DFT results

monoclinic barium thiocyanate in C2/c, mobile electrons by r2SCAN + SOC → highest power factor over relaxation time (300 K) 19 ×10¹⁰ W/(m K² s), highest power factor over relaxation time (600 K) 29 ×10¹⁰ W/(m K² s), highest power factor over relaxation time (900 K) 36 ×10¹⁰ W/(m K² s)
YPtSb in F-43m, holes by HSE06 + SOC → highest power factor over relaxation time (300 K) 3.7 ×10¹⁰ W/(m K² s), highest power factor over relaxation time (600 K) 10 ×10¹⁰ W/(m K² s), highest power factor over relaxation time (900 K) 19 ×10¹⁰ W/(m K² s)
rhombohedral MgSnTe₂ in R3̄m, hole-type charge carriers by HSE06 + SOC → highest power factor over relaxation time (300 K) 1.7 ×10¹⁰ W/(m K² s), highest power factor over relaxation time (600 K) 5.4 ×10¹⁰ W/(m K² s), highest power factor over relaxation time (900 K) 16 ×10¹⁰ W/(m K² s)
CdZnO2 in P-4m2, holes by r2SCAN + SOC (remark: The undoped crystal's own electrons and holes change the coefficient by 10 μV/K or more up to 10¹⁹ per cm³ at 600 K and up to 10²⁰ at 900 K, and the second set's often at heavier doping and lower temperature too. Those values, of which some even have their sign reversed, hang on the gap, and on giving electrons and holes the same relaxation time. r2SCAN usually makes a gap too narrow. HSE06 gives these bands a gap of 1.44 eV) → highest power factor over relaxation time (300 K) 14 ×10¹⁰ W/(m K² s), highest power factor over relaxation time (600 K) 45 ×10¹⁰ W/(m K² s), highest power factor over relaxation time (900 K) 75 ×10¹⁰ W/(m K² s)
monoclinic Mg₂N₄NbSc in P2/m, mobile electrons by r2SCAN + SOC (remark: The undoped crystal's own electrons and holes change the coefficient by 10 μV/K or more up to 10¹⁸ per cm³ at 600 K and up to 10¹⁹ at 900 K, and the second set's often at heavier doping and lower temperature too. Those values hang on the gap, and on giving electrons and holes the same relaxation time. r2SCAN usually makes a gap too narrow. HSE06 gives these bands a gap of 1.08 eV) → highest power factor over relaxation time (300 K) 3.4 ×10¹⁰ W/(m K² s), highest power factor over relaxation time (600 K) 12 ×10¹⁰ W/(m K² s), highest power factor over relaxation time (900 K) 24 ×10¹⁰ W/(m K² s)
rhombohedral zirconium(IV) selenide in R3̄m, mobile electrons by r2SCAN + SOC (remark: The undoped crystal's own electrons and holes change the coefficient by 10 μV/K or more up to 10¹⁹ per cm³ at 600 K and up to 10¹⁹ at 900 K, and the second set's often at heavier doping and lower temperature too. Those values hang on the gap, and on giving electrons and holes the same relaxation time. r2SCAN usually makes a gap too narrow. HSE06 gives these bands a gap of 0.71 eV) → highest power factor over relaxation time (300 K) 14 ×10¹⁰ W/(m K² s), highest power factor over relaxation time (600 K) 40 ×10¹⁰ W/(m K² s), highest power factor over relaxation time (900 K) 73 ×10¹⁰ W/(m K² s)
triclinic Ba₂O₉P₂Te in P1̄, hole-type charge carriers by r2SCAN + SOC → highest power factor over relaxation time (300 K) 6.3 ×10¹⁰ W/(m K² s), highest power factor over relaxation time (600 K) 5.8 ×10¹⁰ W/(m K² s), highest power factor over relaxation time (900 K) 5.4 ×10¹⁰ W/(m K² s)
β-distrontium silicate in P2₁/c, hole-type charge carriers by HSE06 + SOC → highest power factor over relaxation time (300 K) 8.1 ×10¹⁰ W/(m K² s), highest power factor over relaxation time (600 K) 11 ×10¹⁰ W/(m K² s), highest power factor over relaxation time (900 K) 12 ×10¹⁰ W/(m K² s)
tetragonal LSAO in I4mm, mobile electrons by HSE06 + SOC → highest power factor over relaxation time (300 K) 3.3 ×10¹⁰ W/(m K² s), highest power factor over relaxation time (600 K) 9.0 ×10¹⁰ W/(m K² s), highest power factor over relaxation time (900 K) 16 ×10¹⁰ W/(m K² s)
La3AsS6 in Cmc21, holes by HSE06 + SOC → highest power factor over relaxation time (300 K) 11 ×10¹⁰ W/(m K² s), highest power factor over relaxation time (600 K) 16 ×10¹⁰ W/(m K² s), highest power factor over relaxation time (900 K) 16 ×10¹⁰ W/(m K² s)